{"compound": "Sr4As2Se", "space_group": "Fd-3m", "method": "r2SCAN+rVV10", "As quadrupolar coupling magnitude [MHz]": 49.5, "highest-frequency As NQR line [MHz]": 24.7, "principal EFG component Vzz at the Se site [×10²¹ V/m²]": 0.00}
{"compound": "Sr3Mg7Au4", "space_group": "C2/m", "method": "r²SCAN", "Sr 4d PDOS at EF (states/eV/Sr atom)": 0.85, "Au 5d PDOS at EF (states/eV/Au atom)": 0.046}
{"compound": "BaCuSi", "space_group": "P63/mmc", "method": "AM05", "formation energy [eV atom⁻¹]": -0.25}
{"compound": "ordered Hf0.5Ti0.5S3", "space_group": "Pm", "system": "at 600 K", "method": "r2SCAN+rVV10", "frequency at which the normalised accumulated lattice thermal conductivity for 100 nm crystallites reaches 50% [cm-1]": 67, "frequency at which the normalised accumulated lattice thermal conductivity for 100 nm crystallites reaches 90% [cm-1]": 163}